Simulation summary

Sr4AgAu3P2Sb2 (space group Imm2) by r²SCAN -> mean distance from Au to its 3 nearest neighbours 2.637 Å